With HSE06, we obtain for Fe on Nb's site in GaNbO4 (space group C2/m) a transition level above valence band (+1/0) of 1.19 eV, a transition level below conduction band (+1/0) of 3.93 eV, a transition level above valence band (0/-1) of 1.47 eV and a transition level below conduction band (0/-1) of 3.65 eV.
Calculations on Li on Cd's site in MgCd3O4 (space group Pmmm) (site 2t at 0.5 0.5 0.24) with r2SCAN with HSE06 band edges yield a transition level above valence band (0/-1) of 0.01 eV and a transition level below conduction band (0/-1) of 1.27 eV.
Calculations on Sn on the In site in BiInS$_{3}$ (space group P2$_{1}$/m, No. 11) with HSE06 yield a transition level above valence band (+1/-1) of 1.50 eV and a transition level below conduction band (+1/-1) of 0.47 eV.
Calculations on F on the O site in Li$_{4}$UO$_{5}$ (space group I4/m, No. 87) (site 8h at 0.09 0.71 0) with r2SCAN with HSE06 band edges yield a transition level above valence band (+1/0) of 2.54 eV and a transition level below conduction band (+1/0) of 1.50 eV.